MoNi9Zn2 (P4/mmm) was studied in r2SCAN, where its unit cell volume equals 134.2 Å³ and its number of atoms in the cell equals 12.

Within rev-vdW-DF2, Bi2SbTe3 (P-3m1) is found to have a volume of the unit cell (Z = 2) of 409.3 Å³.

AlP (Pa-3) was studied in PBE, where its unit cell volume equals 306.4 Å³ and its number of formula units Z equals 8.

Within r2SCAN, Ir3Pt2Pb2Sn4 (P-3m1) is found to have a unit cell volume (11 atoms) of 236.8 Å³.

Within rev-vdW-DF2, Se (Pm-3m) is found to have a conventional cell volume of 22.45 Å³ and a number of atoms in the cell of 1.

Within SevenNet-0 (machine-learned potential), RuNiPt4 (Amm2) is found to have a volume of the unit cell of 175.2 Å³ and a number of atoms in the cell of 12.

Within PBE+D3(BJ), CuAl3 (Pm-3m) is found to have a volume of the unit cell (Z = 1) of 58.19 Å³ and a volume per atom of 14.55 Å³.

Within PBE, SnPbSi (P3m1) is found to have a unit-cell volume of 195.7 Å³ and a number of atoms in the cell of 6.

Within optB86b-vdW, PtPdAuGa (P4mm) is found to have a volume of the conventional unit cell of 61.65 Å³, a number of formula units Z of 1 and a volume per atom of 15.41 Å³.

Within PBEsol, TaAl (P4/mmm) is found to have a unit cell volume (2 atoms) of 32.78 Å³ and a volume per atom of 16.39 Å³.

Within AM05, W2Ni (I4/mcm) is found to have a volume of the unit cell (Z = 4) of 166.0 Å³.

Within PBEsol, InAl6P7 (R3m) is found to have a cell volume (hexagonal axes, 42 atoms) of 886.9 Å³.

MgV2Cl6 (C2/m) was studied in r²SCAN+D3(BJ) (remark: not the ground state), where its cell volume equals 390.1 Å³, its number of atoms in the cell equals 18 and its volume per atom equals 21.67 Å³.

Within r2SCAN, SrPd2As2 (I4/mmm) is found to have a unit cell volume (Z = 2) of 198.8 Å³.

Within rev-vdW-DF2, ReCl6 (R-3) is found to have a unit cell volume (hexagonal axes) of 495.5 Å³, a number of formula units Z of 3 and a volume per atom of 23.60 Å³.

TaMoRuCo4Rh (Amm2) was studied in MACE-MPA-0 (machine-learned potential), where its unit cell volume (Z = 2) equals 205.2 Å³.

RbLi2SbBr6 (R-3) was studied in HSE06, where its unit-cell volume (hexagonal axes, Z = 3) equals 1048 Å³.

Within CHGNet 0.3.0 (machine-learned potential), beta-Cu2As2O7 (remark: not the ground state) is found to have a volume of the conventional unit cell (Z = 2) of 292.2 Å³.

Ru2Pb3 (P-4c2) was studied in PET-MAD-S 1.6 (machine-learned potential), where its cell volume V equals 424.2 Å³ and its number of atoms in the cell equals 20.

Cd5S2Se3 (C2) was studied in r2SCAN, where its cell volume V equals 548.0 Å³ and its number of atoms in the cell equals 20.

Within r2SCAN, Ni2PdIn4 (R-3m) is found to have a unit cell volume (hexagonal axes) of 403.3 Å³ and a number of atoms in the cell of 21.

Sr4As (Pm-3m) was studied in r²SCAN+rVV10, where its unit cell volume (Z = 1) equals 234.9 Å³ and its volume per atom equals 46.98 Å³.

Within MS-PBEl, Mg2Zn2S3Te (Amm2) is found to have a volume of the conventional unit cell (16 atoms) of 382.7 Å³.

HfAgIn2 (P4/mmm) was studied in r2SCAN, where its volume of the unit cell equals 82.36 Å³ and its number of atoms in the cell equals 4.